Mg2CdZnS4 (space group Cm, no. 8) was studied in GGA-PBEsol, where its volume of the conventional unit cell (16 atoms) equals 355.4 Å³.
Within GGA-PBE, Sm2PtNiP2 (space group Pmc2_1, no. 26) is found to have a unit cell volume of 227.6 Å³, a number of formula units Z of 2 and a volume per atom of 18.97 Å³.
1T-TiSe2 was studied in HSEsol, where its unit cell volume equals 64.92 Å³ and its number of formula units Z equals 1.
MoP (space group P-6m2, no. 187) was studied in SCAN, where its cell volume V equals 28.67 Å³, its number of formula units Z equals 1 and its volume per atom equals 14.34 Å³.
HgPtF6 (space group R-3m, no. 166) was studied in r²SCAN, where its unit cell volume (hexagonal axes, 24 atoms) equals 300.2 Å³.
ZrPbSe4 (space group P-3m1, no. 164) was studied in PBE+D3(BJ), where its unit-cell volume (Z = 2) equals 305.8 Å³.
Within GGA-PBEsol, Au2ZnSnS4 (space group I-42m) is found to have a unit cell volume (16 atoms) of 353.5 Å³.
Within GGA-PBEsol, InB4N5 (space group I-4, no. 82) is found to have a conventional cell volume (20 atoms) of 146.0 Å³ and a volume per atom of 7.299 Å³.
Within GGA-PBEsol, MgTiZnGa (space group Pmmm, no. 47) is found to have a unit cell volume (Z = 1) of 62.97 Å³.
Within r²SCAN, YZrPt6 (space group P4/mmm) is found to have a unit cell volume of 133.7 Å³ and a number of formula units Z of 1.
SrBPF10 (space group P-62m, no. 189) was studied in GGA-PBE, where its cell volume (39 atoms) equals 537.3 Å³.
Within r²SCAN, BAl2As2Sb (space group I-4m2, no. 119) is found to have a conventional cell volume (12 atoms) of 259.9 Å³.
CoPt5 (space group P4/mmm, no. 123) was studied in HSE06, where its cell volume (6 atoms) equals 89.05 Å³.
Within r2SCAN+rVV10, C2H9AgN2O2 (space group P2_1/c, no. 14) is found to have a volume of the unit cell (64 atoms) of 549.1 Å³.
Within MACE-MPA-0 (machine-learned potential), Mg2Sc2AlGaO8 (space group Pm, no. 6) is found to have a unit cell volume of 158.6 Å³ and a number of atoms in the cell of 14.
Within GGA-PBE, Mg2Hf7Os3Rh6 (space group P-3m1, no. 164) is found to have a conventional cell volume (18 atoms) of 305.8 Å³.
Sb4TeSe3Br4 (space group P3m1, no. 156) was studied in MACE-MPA-0+D3(BJ) (machine-learned potential), where its volume of the unit cell (Z = 1) equals 377.9 Å³.
LaScAg2F8 (space group I4/mmm, no. 139) was studied in BLYP, where its unit cell volume (24 atoms) equals 362.3 Å³ and its volume per atom equals 15.10 Å³.
Within vdW-DF2, AlGaS2Se (space group Cm, no. 8) is found to have a cell volume V of 247.2 Å³ and a number of formula units Z of 2.
Within r²SCAN, Hf2GaAl (space group P4/mmm, no. 123) is found to have a unit cell volume of 73.20 Å³ and a number of atoms in the cell of 4.
NbB2 (space group P6_3/mmc, no. 194) was studied in HSE06, where its unit cell volume equals 116.9 Å³ and its number of atoms in the cell equals 12.
Within PET-MAD-S 1.6 (machine-learned potential), In4Al2P5Sb (space group Cm, no. 8) is found to have a cell volume V (Z = 2) of 605.5 Å³.
LiCaSn (space group P-6m2, no. 187) was studied in r²SCAN, where its volume of the unit cell (9 atoms) equals 225.0 Å³ and its volume per atom equals 25.00 Å³.
Within GGA-PBEsol, SrPdTe (space group I4_1md, no. 109) is found to have a unit cell volume of 315.6 Å³ and a number of formula units Z of 4.